Simulation summary

* NaSrCd2GeBi [P21/m, monoclinic], start: HSE06: G₀W₀@HSE06 with spin-orbit coupling margin of the class by G0W0 0.58 eV, inversion energy by G0W0 (negative if inverted) -0.58 eV, lasting inversion energy by G0W0 -0.58 eV